First-principles data

blossite (copper pyrovanadate), V 2p, reference: vanadium, in space group 229
functional: r2SCAN
binding energy below the valence band edge: 514.53 eV
ΔBE: 2.43 eV
initial-state component of the XPS chemical shift: 0.94 eV
final-state part of the XPS binding energy shift: 1.49 eV

calcite-type FeBO3 in R-3c
functional: PBEsol+DMFT at 600 K with no U on the anions, paramagnetic, at long wavelengths
long-wavelength refractive index from DMFT: 1.83
measured: refractive index = 2.1 (calcite type, single crystal, at 525 nm)

Fe8Ni2Ge in C2/m
functional: r2SCAN
closest Fe–Ni contact distance: 2.45 Å
minimum Fe–Fe interatomic distance: 2.47 Å
closest Fe–Ge contact distance: 2.53 Å

NbFe2Au7 in P4/nmm
functional: r2SCAN
remark: the magnetic order is undecided
largest atom-resolved magnetic moment: 2.77 μ_B
saturation magnetization: 0.36 T
magnitude of the spin polarization at the Fermi level: 12 %
magnetic energy difference ΔE = E_other − EFM (lowest-energy other order): 1 meV per magnetic atom